Computed values

When Mg3HgO4 (P4/mmm, No. 123) is calculated with rMS-RPBEl, the unit-cell volume is 91.82 Å³ and the number of formula units Z is 1.
We ran DFT-PBEsol on Mg3HfTi2Ir3Ga3 (Imm2, No. 44) and found that its unit-cell volume is 364.1 Å³, its number of formula units Z is 2 and its volume per atom is 15.17 Å³.
When LaYPd2 (Fm-3m, No. 225) is calculated with r2SCAN+SOC, the unit-cell volume is 370.2 Å³, the number of atoms in the cell is 16 and the volume per atom is 23.14 Å³.
We ran DFT-PBEsol on Bi2TeO6 (Aea2) and found that its unit-cell volume (Z = 4) is 487.0 Å³ and its volume per atom is 13.53 Å³.
When Ra2SiS4 (Pnma, No. 62) is calculated with r2SCANh, the unit-cell volume is 780.1 Å³ and the number of atoms in the cell is 28.
When Cu3Fe2Co (Pm, No. 6) is calculated with MACE-MPA-0 (machine-learned potential) (remark: doubtful), the unit-cell volume (Z = 1) is 70.70 Å³ and the volume per atom is 11.78 Å³.
When Ta2WRu (P4/mmm) is calculated with DFT-r2SCAN, the unit-cell volume (Z = 1) is 65.05 Å³.
We ran DFT (LDA) on CaSe2 (C2/c, No. 15) and found that its unit-cell volume (12 atoms) is 286.9 Å³ and its volume per atom is 23.91 Å³.
We ran DFT-r2SCAN on Sr3HfSn12O16 (P1, No. 1) and found that its unit-cell volume is 601.3 Å³ and its number of atoms in the cell is 32.
When BiSc6S4 (Cmcm, No. 63) is calculated with DFT-r2SCAN, the unit-cell volume (44 atoms) is 865.9 Å³ and the volume per atom is 19.68 Å³.
We ran DFT (LDA) on alpha-Al2O3 (R-3c, No. 167) and found that its unit-cell volume (hexagonal axes, Z = 6) is 250.3 Å³ and its volume per atom is 8.344 Å³.
We ran DFT-PBEsol on Ca3Pb (Pm-3m, No. 221) and found that its unit-cell volume (4 atoms) is 124.6 Å³ and its volume per atom is 31.15 Å³.